Calculated properties

r²SCAN predicts that Co<sub>4</sub>P<sub>4</sub>TeSe<sub>3</sub> (space group Pc, no. 7) has a unit-cell volume (24 atoms) of 367.3 Å³. r2SCAN+rVV10 gives PbZn<sub>2</sub>PI<sub>3</sub> (space group Pm, no. 6) a unit-cell volume (Z = 1) of 232.0 Å³. r2SCAN+rVV10 predicts that tetragonal HgBeTe2 (space group I-42d) has a unit-cell volume (16 atoms) of 443.2 Å³. GGA-PBEsol gives ordered Cd<sub>0.75</sub>Hg<sub>0.25</sub>S (space group R3m, no. 160) a unit-cell volume (hexagonal axes, 24 atoms) of 596.6 Å³. MACE-MPA-0+D3(BJ) (machine-learned potential) gives cesium lithium cadmium selenide (CsLiCdSe<sub>2</sub>) (space group I-4m2, no. 119) a unit-cell volume of 280.0 Å³, a number of atoms in the cell of 10 and a volume per atom of 28.00 Å³. r²SCAN gives Na<sub>4</sub>SeO<sub>5</sub> (space group P-1, no. 2) a unit-cell volume of 483.2 Å³ and a number of formula units Z of 4. GGA-PBE predicts that CeThP2 (space group P4/mmm) has a unit-cell volume (4 atoms) of 99.52 Å³. r²SCAN gives tantalum phosphide (TaP) (space group P6<sub>3</sub>/mmc, no. 194) a unit-cell volume of 64.00 Å³, a number of formula units Z of 2 and a volume per atom of 16.00 Å³. r²SCAN predicts that the Hf-Co-Sn compound Hf<sub>2</sub>CoSn (space group P2<sub>1</sub>/m, no. 11) has a unit-cell volume (8 atoms) of 155.4 Å³. r2SCAN+rVV10 predicts that the Nb-Cu compound NbCu (space group Pmmn, no. 59) has a unit-cell volume of 59.92 Å³ and a number of atoms in the cell of 4. rev-vdW-DF2 gives W<sub>6</sub>S<sub>8</sub>TeSe<sub>3</sub> (space group Cm, no. 8) a unit-cell volume (Z = 2) of 712.0 Å³. GGA-PBEsol gives SnSi<sub>3</sub>Ge<sub>4</sub> (space group R3m, no. 160) a unit-cell volume (hexagonal axes) of 550.8 Å³, a number of formula units Z of 3 and a volume per atom of 22.95 Å³.